DFT results

Task: estimate the r²SCAN+rVV10 result for Br1 Eu2 P1 (#166).
Answer: unit cell volume (hexagonal axes, Z = 3) 339.8 Å³

Task: estimate the DFT-PBEsol result for In1 Mg2 Na1 Se4 (#40).
Answer: unit cell volume 897.8 Å³ and number of atoms in the cell 32

Task: estimate the DFT-PBEsol result for Cu1 O8 W2 Y1 (#2).
Answer: unit cell volume 153.3 Å³, number of formula units Z 1 and volume per atom 12.77 Å³

Task: estimate the SCAN+rVV10 result for O3 Pb1 Ru1 (#11).
Answer: unit cell volume 130.5 Å³ and number of atoms in the cell 10

Q: What does DFT-HSE06 give for Nd2TiVO6 (P21/c)?
A: The unit cell volume is 241.0 Å³ and the number of formula units Z is 2.

Task: estimate the DFT-PBEsol result for Al1 Ga1 N2 (#123).
Answer: unit cell volume (4 atoms) 35.46 Å³

Q: What does vdW-DF-cx give for BaAuBi (F-43m)?
A: The unit cell volume (12 atoms) is 389.4 Å³.

Task: estimate the DFT-r2SCAN result for Nb5Si3 (I4/mcm).
Answer: unit cell volume (32 atoms) 515.2 Å³ and volume per atom 16.10 Å³

Q: What does r²SCAN+rVV10 give for Ba2BiAlS5 (Pnma)?
A: The unit cell volume is 964.4 Å³, the number of formula units Z is 4 and the volume per atom is 26.79 Å³.

Task: estimate the r²SCAN+rVV10 result for beryllium monoxide (#194).
Answer: unit cell volume 32.32 Å³ and number of formula units Z 2

Task: estimate the r²SCANh result for Hf3 O12 Pb4 Ti1 (#6).
Answer: unit cell volume (20 atoms) 277.4 Å³

Q: What does DFT-r2SCAN give for beta-HfMo2O8 (C2/c)?
A: The unit cell volume (44 atoms) is 564.0 Å³.

Q: What does DFT-r2SCAN give for F5 O2 Pb2 V1 (#2)?
A: The unit cell volume (Z = 2) is 288.6 Å³.

Task: estimate the DFT-r2SCAN result for CuMgSbO4 (Imma).
Answer: unit cell volume (28 atoms) 328.4 Å³

Q: What does r²SCANh give for chalcopyrite-type CuPN2?
A: The unit cell volume (Z = 4) is 152.5 Å³.

Task: estimate the DFT-r2SCAN result for Ru2Si (Fm-3m).
Answer: unit cell volume 174.5 Å³, number of atoms in the cell 12 and volume per atom 14.54 Å³